r²SCAN predicts that perovskite GaHoO3 (at T = 300 K) has a 50% thermal conductivity accumulation frequency of 65 1/cm and a 90% thermal conductivity accumulation frequency of 221 1/cm. r²SCAN predicts that LaNbO4 [I41/a] (at 300 K) has a 50% thermal conductivity accumulation frequency of 57 1/cm and a 90% thermal conductivity accumulation frequency of 287 1/cm. r²SCAN gives CaIn2S4 [Cccm] (at 300 K) a 50% thermal conductivity accumulation frequency of 48 1/cm and a 90% thermal conductivity accumulation frequency of 146 1/cm. r2SCAN+rVV10 gives tin sesquiselenide [#9] (at T = 300 K) a 50% thermal conductivity accumulation frequency of 24 1/cm and a 90% thermal conductivity accumulation frequency of 74 1/cm. r2SCAN+rVV10 gives CeSSe2 [#11] (at T = 600 K) a 50% thermal conductivity accumulation frequency of 37 1/cm and a 90% thermal conductivity accumulation frequency of 118 1/cm. r2SCAN+rVV10 gives Ca6Te5 [#12] (at T = 300 K) a 50% thermal conductivity accumulation frequency of 42 1/cm and a 90% thermal conductivity accumulation frequency of 84 1/cm. r²SCAN gives type-d potassium copper trifluoride (at T = 300 K) a 50% thermal conductivity accumulation frequency of 79 1/cm and a 90% thermal conductivity accumulation frequency of 328 1/cm. r2SCAN+rVV10 predicts that BaDy2S4 [#62] (at T = 300 K) has a 50% thermal conductivity accumulation frequency of 43 1/cm and a 90% thermal conductivity accumulation frequency of 104 1/cm. r²SCAN gives La2S6ScY [#14] (at T = 600 K) a 50% thermal conductivity accumulation frequency of 38 1/cm and a 90% thermal conductivity accumulation frequency of 164 1/cm. r²SCAN predicts that CdAlIO6 [P-31c] (at 300 K) has a 50% thermal conductivity accumulation frequency of 70 1/cm and a 90% thermal conductivity accumulation frequency of 225 1/cm. r²SCAN gives MgSeO3·2H2O [#14] (at T = 300 K) a 50% thermal conductivity accumulation frequency of 60 1/cm and a 90% thermal conductivity accumulation frequency of 134 1/cm. r²SCAN predicts that Cu6NbS8Ta [#115] (at T = 300 K) has a 50% thermal conductivity accumulation frequency of 38 1/cm and a 90% thermal conductivity accumulation frequency of 68 1/cm. r2SCAN+rVV10 predicts that CsErS2 [#166] (at T = 300 K) has a 50% thermal conductivity accumulation frequency of 50 1/cm and a 90% thermal conductivity accumulation frequency of 107 1/cm. r2SCAN+U gives Ga2MnO8Te [#65] (at T = 300 K) a 50% thermal conductivity accumulation frequency of 100 1/cm and a 90% thermal conductivity accumulation frequency of 247 1/cm. r2SCAN+rVV10 gives Al2As2Sr [#166] (at T = 600 K) a 50% thermal conductivity accumulation frequency of 78 1/cm and a 90% thermal conductivity accumulation frequency of 139 1/cm. r²SCAN predicts that bixbyite gadolinia (at T = 600 K) has a 50% thermal conductivity accumulation frequency of 46 1/cm and a 90% thermal conductivity accumulation frequency of 109 1/cm.